crystal  symmetry  system  functional  work function φ [eV]
(021)-oriented Fe5 Sn1 surface  #65  -  r²SCAN+rVV10  4.04
BaPtBi3  Pmn21  (010) surface, 6.5 Å film  vdW-DF-C09  3.03
Al5 Cu1 Ru4  -  (110) thin film, parent-cubic {310} orientation, with a thickness of about 9 Å  r2SCAN  4.34
(0001)-oriented Cd1 Hg1 S1 Te1 surface  #160  outermost layer a half layer of Hg, subsurface S  r²SCAN+rVV10  5.55